DFT results

According to band alignment (HSE06, as a correction to r²SCAN+rVV10), the (0001) Ca2HgBr6 surface (R-3, rhombohedral) (against: CdTe) has a barrier for electrons from CdTe by HSE06 at the most stable face of -0.41 eV, a barrier for holes from CdTe by HSE06 at the most stable face of 2.23 eV and a limiting barrier from CdTe by HSE06 of -0.41 eV.